With DFT-r2SCAN, we obtain for AgCrTiS4 (Cm) a stiffness coefficient c11 of 68.2 GPa, a stiffness coefficient c12 of 34.3 GPa, a stiffness coefficient c13 of 47.9 GPa, a stiffness coefficient c22 of 143 GPa, a stiffness coefficient c23 of 41.0 GPa and a stiffness coefficient c33 of 107 GPa.

With r2SCAN+U, we obtain for CsCaPuF6 (Imma) a calculated minimum direct band gap of 1.97 eV and a calculated band-gap energy (incl. SOC) of 1.88 eV.

With r2SCAN with HSE06 band edges, we obtain for a C substitutional on O in β-silver aluminate (site 4a at 0.12 0.17 0.44, in equilibrium with the phases into which the crystal would decompose) a defect formation energy at the valence band maximum (q = 0) of 11.35 eV, a defect formation energy at the valence band maximum (q = -1) of 13.53 eV and a defect formation energy at the valence band maximum (q = -2) of 16.65 eV.

Calculations on MoSi2-type Ti2Zn (I4/mmm) with r2SCAN+rVV10 yield an average volume per atom of 15.9 A^3/atom.

Calculations on C22F14 (P21/c) with r2SCAN+rVV10 yield a mh* (harmonic average over directions) of 1.625 m_0.

Calculations on a Mg substitutional on Al in ordered Ga1.75Al0.25O3 (P-1) with r2SCAN with HSE06 band edges (remark: further charges may be stable) yield a (0/-) acceptor level above the valence band of 1.25 eV and a (0/-) acceptor level below the conduction band of 3.13 eV.

With DFT-r2SCAN, we obtain for As on Ge's site next to N on O's site in rutile GeO2 (P42/mnm) (remark: As_Ge–N_O(+4) has rearranged away from the named sites; As_Ge–N_O(+4) may not be converged) a (4+/+) transition level above the valence band of -0.83 eV.

Calculations on a neutral Pd-on-Pt antisite in TaRuPtPd (Pmmm) (32-atom cell, from the pure elements) with DFT-PBEsol yield a defect formation energy of 0.47 eV.

Calculations on K2MgHF3 (Immm) with r2SCAN shifted to the HSE06 gap yield a long-wavelength refractive index of 1.46, an electronic contribution to the dielectric constant of 2.12, an index of refraction at 589 nm of 1.46, a long-wavelength Δn of 0.011, a birefringence at a wavelength of 589 nm of 0.012 and an Abbe number of 70.

Calculations on HfNbF6 (Fm-3m) with DFT-r2SCAN (remark: doubtful: the cells may be in different spin or electronic states, so their differences needn't come from the stated change) yield a minimum optical phonon frequency ω_min at the Γ point (imaginary modes negative) of 66.34 cm⁻¹.

Calculations on 193Ir Mössbauer spectroscopy of Ca2IrPdP2 (Pmc21) with DFT-r2SCAN yield an iridium isomer shift referenced to metallic iridium of 0.60 mm/s.

With r2SCAN+rVV10 with HSE06 band edges, we obtain for P63/mmc Ti3Al(10-10) on P-1 HfZrO4(110) [baddeleyite (110)] (remark: this method failed a lab check: a barrier's change between two metals on one substrate) a Schottky barrier Φn of 1.19 eV and a Schottky barrier Φp of 4.17 eV.

Calculations on Si(001) covered by Rh2Si, with segregated Er with r2SCAN with HSE06 band edges (remark: this method failed its lab check; 4f levels left out) yield a Schottky barrier Φn of 0.60 eV and a Schottky barrier Φp of 0.52 eV.

With DFT-PBEsol, we obtain for WP (P-6m2) a product of resistivity and electron mean free path in the ab plane of 11.90 10⁻¹⁶ Ω m², a (ρλ)_c of 8.085 10⁻¹⁶ Ω m² and an E − E(Pnma) of -25.48 meV/atom.

With DFT-r2SCAN, we obtain for a (0001)-oriented V5P3 surface (P63/mcm) (terminated by 2 V over V3P3) a WF of 3.44 eV.

Calculations on CB electrons in AgBi2RhO6 (R3) with r2SCAN + SOC (remark: The undoped crystal's own electrons and holes change the coefficient by 10 μV/K or more up to 10¹⁹ per cm³ at 300 K, up to 10²⁰ at 600 K and up to 10²⁰ at 900 K, and the second set's often at heavier doping and lower temperature too. Those values hang on the gap, and on giving electrons and holes the same relaxation time. r2SCAN usually makes a gap too narrow. HSE06 gives these bands a gap of 0.86 eV) yield a thermopower S with 1e+18 carriers/cm³ at 600 K of -117 uV/K, a thermopower S with 1e+19 carriers/cm³ at 600 K of -143 uV/K, a thermopower S with 1e+20 carriers/cm³ at 600 K of -232 uV/K and a thermopower S with 1e+21 carriers/cm³ at 600 K of -110 uV/K.

With r2SCAN+rVV10, we obtain for Rb2Zn2SbAs (P-6m2) a calculated band-gap energy of 0.00 eV.

With r2SCAN+rVV10, we obtain for MnCr2Se6 (C2/m) a rigidity modulus of 20.5 GPa, a Young's modulus of 53.6 GPa, a Poisson ratio (ν) of 0.30, a crystallographic density Dx of 5.71 g/cm^3, a bulk modulus of 42.1 GPa and a Ranganathan–Ostoja-Starzewski anisotropy index of 1.7.

Calculations on Fr2InBr5 (I4mm) with r2SCAN+rVV10 yield a hull distance of 35 meV/atom, a crystallographic density Dx of 4.84 g/cm^3 and a heat of formation with spin-orbit effects included of -1.533 eV/atom.

Calculations on Ta2WRu (Fm-3m) (gap: HSE06, wavelength: 248, period: 100, width: 30, height: 150) with an index that was given by hand (remark: with an index that was given by hand) yield a wire-grid polarizer extinction ratio at 248 nm of 47.8 dB, a WGP transmittance at 248 nm of 40 %, a refractive index n of the film at 248 nm of 2.84 and a film k at 248 nm of 1.76.

With DFT-r2SCAN, we obtain for PtTiO4 (I41md) a bulk modulus divided by modulus of rigidity of 2.81, a vl of 6.77 km/s, a shear sound velocity of 3.33 km/s, an average sound speed v_avg of 3.74 km/s, a θ_Debye of 505 K and an amorphous limit of the lattice thermal conductivity of 1.5 W/(m K).

With DFT-r2SCAN, we obtain for a dilute Cu solute in Ti (P6/mmm) (remark: it replaces Ti) an enthalpy of solution from the pure element of 0.47 eV, a solution energy E_sol at solute saturation of 0.81 eV and a volume change of the host lattice of -5.1 Å³ per solute atom.

Calculations on CoNbO4 (C2/m) with r2SCAN+U yield a crystallographic density Dx of 5.08 g/cm^3.

With DFT-r2SCAN, we obtain for Mg8Al (I4/mmm) a nearest-neighbour Mg–Mg distance of 3.05 Å and a Mg–Al nearest-neighbor distance of 3.09 Å.

Calculations on CH2B3N3 (Pmm2) (gap: HSE06) with the Bethe-Salpeter equation (on r2SCAN's bands) yield a S1 exciton binding energy (BSE) of 0.912 eV, an energy offset ΔE of the lowest optically bright exciton from the lowest singlet state of 0.000 meV, an energy difference ΔE between the first non-dark singlet state and the lowest singlet state of 0.000 meV, a total oscillator strength density of the lowest-lying bright exciton of 4.30 per nm³, an oscillator strength of the first bright exciton along its strongest polarization direction of 12.9 per nm³ and a singlet–triplet energy gap ΔEST of 101.5 meV.

Calculations on SrCd2Sb2 (P-3m1) with r2SCAN+rVV10 yield a bulk modulus divided by modulus of rigidity of 2.10, a vl of 3.45 km/s, a shear sound velocity of 1.86 km/s, an average sound speed v_avg of 2.08 km/s, a θ_Debye of 199 K and an amorphous limit of the lattice thermal conductivity of 0.41 W/(m K).

Calculations on a (110)-oriented MnFe2Co3 surface (P4/mmm) with DFT-r2SCAN yield a WF of 4.80 eV.

With r2SCAN+U, we obtain for nickel pyrovanadate (Ni2V2O7) (P21/c) (at 600 K) an intragranular κ_lat along the a axis (grain size 100 nm) of 3.0 W/(m K), a lattice thermal conductivity along the b axis within a single 100 nm grain of 3.3 W/(m K) and a c-axis κph within one 100 nm crystallite of 3.0 W/(m K).

With DFT-r2SCAN, we obtain for HfZrAs (P-62m) an average volume per atom of 19.4 A^3/atom.

Calculations on hole transport in Sr2PdF6 (Cmce) with r2SCAN + SOC (remark: The holes are so heavy that they may hop rather than move in bands, which the calculation assumes) yield a thermopower S with 1e+18 carriers/cm³ at 900 K of 824 uV/K, a thermopower S with 1e+19 carriers/cm³ at 900 K of 629 uV/K, a thermopower S with 1e+20 carriers/cm³ at 900 K of 430 uV/K and a thermopower S with 1e+21 carriers/cm³ at 900 K of 226 uV/K.

With DFT-r2SCAN, we obtain for Ta6Fe5Co (Immm) a tantalum 5d density of states at the Fermi energy per eV per tantalum atom of 0.63, an iron 3d density of states at the Fermi energy per eV per iron atom of 0.47 and a cobalt 3d density of states at the Fermi energy per eV per cobalt atom of 0.22.

Calculations on Pd2PtZn (P4/mmm) with DFT-r2SCAN yield a principal EFG component Vzz at the Pd site of -1.74 ×10²¹ V/m², a modulus of the palladium nuclear quadrupole coupling e²Qq/h of 27.8 MHz, a highest Pd NQR frequency of 8.02 MHz, a principal EFG component Vzz at the Zn site of 1.13 ×10²¹ V/m² and a quadrupole asymmetry parameter for zinc of 0.00.